DFT results

Task: estimate the r²SCAN result for ordered Ta0.5Nb0.5Pt in #65.
Answer: unscreened plasma energy ħω_pl 6.5 eV, rms electron speed at EF 0.70 ×10⁶ m/s, density of states at the Fermi level for both spins 0.53 per eV per atom, electron–phonon coupling constant λ 0.33, λtr 0.38 and phonon energy at which the cumulative transport electron-phonon coupling reaches half its total 17 meV

Task: estimate the PBEsol+SOC result for fluorite-type PtSn2 in Fm-3m.
Answer: unscreened plasma energy ħω_pl 5.4 eV, rms electron speed at EF 0.85 ×10⁶ m/s, logarithmic average phonon frequency ω_log 9.5 meV, root-mean-square phonon energy ħω_2 weighted by electron–phonon coupling 12 meV, EPC constant λ × second moment of the phonon energy ⟨ω²⟩ 48 meV² and phonon energy at 50% of the integrated e-ph coupling strength λ 9.5 meV

Task: estimate the r²SCAN result for Ga2Ni6Tm3 in #229.
Answer: unscreened plasma energy ħω_pl 2.2 eV, rms electron speed at EF 0.23 ×10⁶ m/s, density of states at the Fermi level for both spins 0.55 per eV per atom, electron–phonon coupling constant λ 0.37, λtr 0.34 and phonon energy at which the cumulative transport electron-phonon coupling reaches half its total 15 meV

Task: estimate the r²SCAN result for ScSe8Y6 in #225.
Answer: unscreened plasma energy ħω_pl 4.2 eV, rms electron speed at EF 0.66 ×10⁶ m/s, density of states at the Fermi level for both spins 0.39 per eV per atom, electron–phonon coupling constant λ 0.42, λtr 0.58 and phonon energy at which the cumulative transport electron-phonon coupling reaches half its total 13 meV

Q: What does r²SCAN give for Mg4Ir2GeSi in P-6m2?
A: The unscreened plasma energy ħω_pl is 5.1 eV, the rms electron speed at EF is 0.90 ×10⁶ m/s, the logarithmic average phonon frequency ω_log is 18 meV, the root-mean-square phonon energy ħω_2 weighted by electron–phonon coupling is 25 meV, the EPC constant λ × second moment of the phonon energy ⟨ω²⟩ is 150 meV² and the phonon energy at 50% of the integrated e-ph coupling strength λ is 16 meV.

Task: estimate the r²SCAN result for Cu3Ga4NiY2 in #115.
Answer: unscreened plasma energy ħω_pl 5.2 eV, rms electron speed at EF 0.59 ×10⁶ m/s, density of states at the Fermi level for both spins 0.49 per eV per atom, electron–phonon coupling constant λ 0.48, λtr 0.50 and phonon energy at which the cumulative transport electron-phonon coupling reaches half its total 13 meV

Q: What does r²SCAN give for Cu6Zn in #148?
A: The unscreened plasma energy ħω_pl is 9.2 eV, the rms electron speed at EF is 1.17 ×10⁶ m/s, the logarithmic average phonon frequency ω_log is 17 meV, the root-mean-square phonon energy ħω_2 weighted by electron–phonon coupling is 20 meV, the EPC constant λ × second moment of the phonon energy ⟨ω²⟩ is 63 meV² and the phonon energy at 50% of the integrated e-ph coupling strength λ is 18 meV.

Task: estimate the r²SCAN result for full-Heusler GaRu2Ti.
Answer: unscreened plasma energy ħω_pl 4.6 eV, rms electron speed at EF 0.38 ×10⁶ m/s, logarithmic average phonon frequency ω_log 20 meV, root-mean-square phonon energy ħω_2 weighted by electron–phonon coupling 22 meV, EPC constant λ × second moment of the phonon energy ⟨ω²⟩ 250 meV² and phonon energy at 50% of the integrated e-ph coupling strength λ 20 meV

Task: estimate the r²SCAN result for AuBiCa in #216.
Answer: unscreened plasma energy ħω_pl 1.7 eV, rms electron speed at EF 0.56 ×10⁶ m/s, logarithmic average phonon frequency ω_log 9.5 meV, root-mean-square phonon energy ħω_2 weighted by electron–phonon coupling 12 meV, EPC constant λ × second moment of the phonon energy ⟨ω²⟩ 14 meV² and phonon energy at 50% of the integrated e-ph coupling strength λ 11 meV

Q: What does r²SCAN give for Hf2Si in I4/mcm?
A: The unscreened plasma energy ħω_pl is 3.6 eV, the rms electron speed at EF is 0.47 ×10⁶ m/s, the density of states at the Fermi level for both spins is 0.41 per eV per atom, the electron–phonon coupling constant λ is 0.25, the λtr is 0.27 and the phonon energy at which the cumulative transport electron-phonon coupling reaches half its total is 15 meV.

Task: estimate the r²SCAN result for CuGe2Zr in #129.
Answer: unscreened plasma energy ħω_pl 4.6 eV, rms electron speed at EF 0.58 ×10⁶ m/s, density of states at the Fermi level for both spins 0.40 per eV per atom, electron–phonon coupling constant λ 0.44, λtr 0.45 and phonon energy at which the cumulative transport electron-phonon coupling reaches half its total 20 meV

Task: estimate the r²SCAN result for Hf6NiSb2 in #189.
Answer: unscreened plasma energy ħω_pl 3.3 eV, rms electron speed at EF 0.39 ×10⁶ m/s, density of states at the Fermi level for both spins 0.56 per eV per atom, electron–phonon coupling constant λ 0.36, λtr 0.45 and phonon energy at which the cumulative transport electron-phonon coupling reaches half its total 12 meV

Q: What does GGA-PBEsol give for B4DyRu4 in #142?
A: The unscreened plasma energy ħω_pl is 2.3 eV, the rms electron speed at EF is 0.16 ×10⁶ m/s, the logarithmic average phonon frequency ω_log is 23 meV, the root-mean-square phonon energy ħω_2 weighted by electron–phonon coupling is 35 meV, the EPC constant λ × second moment of the phonon energy ⟨ω²⟩ is 900 meV² and the phonon energy at 50% of the integrated e-ph coupling strength λ is 21 meV.

Task: estimate the r²SCAN result for CoSi2Tm in #63.
Answer: plasma frequency along the a axis 5.2 eV, plasma frequency along the b axis 2.8 eV and ħω_p,c 6.0 eV

Q: What does r²SCAN give for CrB-type SiY in #63?
A: The plasma frequency along the a axis is 2.0 eV, the plasma frequency along the b axis is 2.8 eV and the ħω_p,c is 5.5 eV.

Task: estimate the r²SCAN result for NiP3Si2 in #44.
Answer: unscreened plasma energy ħω_pl 2.6 eV, rms electron speed at EF 0.47 ×10⁶ m/s, density of states at the Fermi level for both spins 0.21 per eV per atom, electron–phonon coupling constant λ 0.20, λtr 0.23 and phonon energy at which the cumulative transport electron-phonon coupling reaches half its total 15 meV

Task: estimate the PBEsol+SOC result for Zr5Sb3As in P63/mcm.
Answer: unscreened plasma energy ħω_pl 3.0 eV, rms electron speed at EF 0.33 ×10⁶ m/s, density of states at the Fermi level for both spins 0.65 per eV per atom, electron–phonon coupling constant λ 0.56, λtr 0.56 and phonon energy at which the cumulative transport electron-phonon coupling reaches half its total 16 meV

Q: What does r²SCAN give for Al3Si2Y2 in #12?
A: The unscreened plasma energy ħω_pl is 4.3 eV, the rms electron speed at EF is 0.71 ×10⁶ m/s, the logarithmic average phonon frequency ω_log is 24 meV, the root-mean-square phonon energy ħω_2 weighted by electron–phonon coupling is 28 meV, the EPC constant λ × second moment of the phonon energy ⟨ω²⟩ is 210 meV² and the phonon energy at 50% of the integrated e-ph coupling strength λ is 24 meV.

Q: What does PBEsol+SOC give for ordered Ta0.5Nb0.5Mn in #123?
A: The unscreened plasma energy ħω_pl is 4.5 eV, the rms electron speed at EF is 0.62 ×10⁶ m/s, the density of states at the Fermi level for both spins is 0.29 per eV per atom, the electron–phonon coupling constant λ is 0.14, the λtr is 0.12 and the phonon energy at which the cumulative transport electron-phonon coupling reaches half its total is 29 meV.

Q: What does r²SCAN give for InPd5S in #123?
A: The plasma frequency along the a axis is 3.1 eV and the ħω_p,c is 3.4 eV.

Q: What does r²SCAN give for MoRu7 in #187?
A: The plasma frequency along the a axis is 5.9 eV and the ħω_p,c is 6.7 eV.

Task: estimate the PBEsol+SOC result for In3La3NiPt2 in #189.
Answer: plasma frequency along the a axis 2.5 eV and ħω_p,c 3.8 eV

Task: estimate the r²SCAN result for C2NTi6 in #136.
Answer: unscreened plasma energy ħω_pl 3.7 eV, rms electron speed at EF 0.35 ×10⁶ m/s, density of states at the Fermi level for both spins 0.56 per eV per atom, electron–phonon coupling constant λ 0.37, λtr 0.39 and phonon energy at which the cumulative transport electron-phonon coupling reaches half its total 30 meV

Task: estimate the PBEsol+SOC result for Ru4Sn6Y in #121.
Answer: unscreened plasma energy ħω_pl 1.5 eV, rms electron speed at EF 0.17 ×10⁶ m/s, density of states at the Fermi level for both spins 0.63 per eV per atom, electron–phonon coupling constant λ 0.41, λtr 0.43 and phonon energy at which the cumulative transport electron-phonon coupling reaches half its total 13 meV

Task: estimate the r²SCAN result for CGaV3 in #63.
Answer: unscreened plasma energy ħω_pl 2.7 eV, rms electron speed at EF 0.25 ×10⁶ m/s, logarithmic average phonon frequency ω_log 22 meV, root-mean-square phonon energy ħω_2 weighted by electron–phonon coupling 30 meV, EPC constant λ × second moment of the phonon energy ⟨ω²⟩ 450 meV² and phonon energy at 50% of the integrated e-ph coupling strength λ 24 meV

Q: What does PBEsol+SOC give for L12 Ir3Ta in #221?
A: The unscreened plasma energy ħω_pl is 5.1 eV, the rms electron speed at EF is 0.65 ×10⁶ m/s, the logarithmic average phonon frequency ω_log is 19 meV, the root-mean-square phonon energy ħω_2 weighted by electron–phonon coupling is 20 meV, the EPC constant λ × second moment of the phonon energy ⟨ω²⟩ is 82 meV² and the phonon energy at 50% of the integrated e-ph coupling strength λ is 20 meV.

Task: estimate the r²SCAN result for Mo2GaC MAX phase in P63/mmc.
Answer: plasma frequency along the a axis 5.9 eV and ħω_p,c 3.7 eV

Q: What does r²SCAN give for Ag2Sc in #139?
A: The plasma frequency along the a axis is 4.6 eV and the ħω_p,c is 4.2 eV.

Task: estimate the r²SCAN result for InPdSm in #189.
Answer: plasma frequency along the a axis 2.9 eV and ħω_p,c 4.5 eV

Q: What does r²SCAN give for La3Sn7 in #65?
A: The unscreened plasma energy ħω_pl is 3.5 eV, the rms electron speed at EF is 0.55 ×10⁶ m/s, the density of states at the Fermi level for both spins is 0.44 per eV per atom, the electron–phonon coupling constant λ is 0.97, the λtr is 1.00 and the phonon energy at which the cumulative transport electron-phonon coupling reaches half its total is 4.5 meV.

Task: estimate the r²SCAN result for B2Ta in #141.
Answer: plasma frequency along the a axis 9.1 eV and ħω_p,c 8.5 eV

Task: estimate the r²SCAN result for Ru in #194.
Answer: plasma frequency along the a axis 8.8 eV and ħω_p,c 8.0 eV